Computed values

[DFT (PBEsol)] α-Ta2C: unit cell volume (3 atoms) = 40.90 Å³, volume per atom = 13.63 Å³